Calculated properties

trigonal rubidium potassium mercury fluoride Rb3KHg2F9 in P-3m1, trigonal
functional: r²SCAN
size of the spin moment per mercury atom with spin-orbit interaction included: 0.17 μB
total spin magnetic moment with spin-orbit coupling: 0.97 μB per formula unit

trigonal barium cadmium uranium sulfide Ba3CdU2S9 in P-3m1, trigonal
functional: r2SCAN+rVV10
size of the spin moment per uranium atom with spin-orbit interaction included: 1.05 μB